{"formula": "Ti5MoFe6", "sg": "Immm", "xc": "SevenNet-l3i5 (machine-learned potential)", "cell volume (Z = 2) [Å³]": 310.9}
{"formula": "PbTi2", "sg": "Cmcm", "xc": "PBEsol", "cell volume (12 atoms) [Å³]": 221.8}
{"formula": "alpha-stannous oxide", "xc": "r2SCAN+rVV10", "cell volume [Å³]": 68.64, "number of atoms in the cell": 4}
{"formula": "Ca3Bi2Si3O12", "sg": "Ia-3d", "xc": "r2SCAN", "cell volume (Z = 8) [Å³]": 2053}
{"formula": "InBSb2", "sg": "P3m1", "xc": "LDA", "cell volume (4 atoms) [Å³]": 97.46}
{"formula": "BiSr2SbO6", "sg": "R-3", "xc": "r2SCAN", "cell volume (hexagonal axes, 30 atoms) [Å³]": 444.0, "volume per atom [Å³]": 14.80}
{"formula": "Zn6CdS7", "sg": "R3m", "xc": "PET-MAD-S 1.6+D3(BJ) (machine-learned potential)", "cell volume (hexagonal axes, 42 atoms) [Å³]": 840.6}
{"formula": "TlH4F5", "sg": "I41/a", "xc": "r2SCAN+rVV10", "cell volume [Å³]": 517.2, "number of formula units Z": 4}
{"formula": "RhHfP", "sg": "Pnma", "xc": "HSE06", "cell volume [Å³]": 178.2, "number of formula units Z": 4}
{"formula": "Os3YNaSi3", "sg": "P4/nmm", "xc": "r2SCAN", "cell volume (16 atoms) [Å³]": 282.9, "volume per atom [Å³]": 17.68}
{"formula": "Ac2SeTeCl2", "sg": "P-3m1", "xc": "HSE06", "cell volume [Å³]": 176.6, "number of atoms in the cell": 6}
{"formula": "polar orthorhombic zirconium dioxide", "xc": "PET-OMAD-S (machine-learned potential)", "cell volume (Z = 4) [Å³]": 134.5, "volume per atom [Å³]": 11.21}